compound; symmetry; method; remark; compression modulus [GPa]; lab value
LaZnAsSe; R-3m, rhombohedral; r2SCAN+rVV10; -; 36; -
Sc3Mn2Ag; P4/mmm, tetragonal; PET-OMat-S (machine-learned potential); -; 61; -
YFeSi3; I4mm, tetragonal; r²SCAN; -; 128; -
Pb2ZrTiO6; Pmm2, orthorhombic; MACE-MPA-0 (machine-learned potential); doubtful: it relaxed to a cell whose proportions differ from the given one's by over 8%; 64; PbZr0.5Ti0.5O3 (alloy): bulk modulus 76 GPa (ceramic, sample possibly porous)
KPb2Cl5; P21/c, monoclinic; r2SCAN+rVV10; -; 29; -
Ti3Nb3Pt2; R32, rhombohedral; r²SCAN; -; 197; -
FeIn2Si; P63/mmc, hexagonal; PET-OMat-S (machine-learned potential); doubtful: it relaxed to a cell whose proportions differ from the given one's by over 8%; 92; -
YCuO3; Pnma, orthorhombic; r²SCAN; -; 140; -